Compound; Symmetry; Method; Result
BaNi10P6; Cmce; r2SCAN; volume of the unit cell (Z = 4) 896.9 Å³
MnTaTe5; Cmcm; r²SCAN+rVV10; "unit-cell volume 784.8 Å³; number of formula units Z 4"
KNi2S2; I4/mmm; PET-OMat-S (machine-learned potential); "conventional cell volume 181.3 Å³; number of formula units Z 2"
CaNp2O8Sr; P2/c; r2SCAN; "cell volume V 320.9 Å³; number of formula units Z 2"